DFT results

formula & symmetry & method & result \\
\hline
cubic Cs3NaTiO4 & P213, #198 & DFT (r2SCAN) & unit cell volume 877.3 Å³; number of formula units Z 4 \\
hexagonal Rb2KP & P63/mmc, #194 & hybrid DFT (HSE06) & unit cell volume (8 atoms) 309.0 Å³ \\
Pt2SiGe & Pmc21 & PET-OMat-S (machine-learned potential) & unit cell volume 128.7 Å³; number of formula units Z 2; volume per atom 16.09 Å³ \\
orthorhombic Cr6FeRh5 & Immm, #71 & DFT (r2SCAN) & unit cell volume 325.4 Å³; number of formula units Z 2; volume per atom 13.56 Å³ \\